Calculated properties

Q: What does r²SCAN shifted to the HSE06 gap give for rhombohedral Na$_{3}$Np$_{3}$GeS$_{8}$ (R$\bar{3}$m)?
A: The n$_{∞}$ is 2.85, the optical permittivity ε$_{opt}$ is 8.10, the optical constant n at 589 nm is 2.37, the birefringence in the long-wavelength limit is 0.931, the refractive-index anisotropy at 589 nm is 0.487 and the optical absorption edge at 1 μm⁻¹ (direct transitions only) is 0.95 eV.

Q: What does r²SCAN+rVV10 shifted to the HSE06 gap give for rhombohedral Fr$_{4}$HgAs$_{2}$ (R$\bar{3}$m)?
A: The n$_{∞}$ is 2.48, the optical permittivity ε$_{opt}$ is 6.14, the optical constant n at 589 nm is 3.20, the birefringence in the long-wavelength limit is 0.409, the refractive-index anisotropy at 589 nm is 0.705 and the optical absorption edge at 1 μm⁻¹ (direct transitions only) is 1.91 eV.